DFT results

According to r2SCAN+D3(BJ), monoclinic HfVSe3Te [Pm] has an average nearest-neighbor distance around V (CN = 6) of 2.600 angstrom.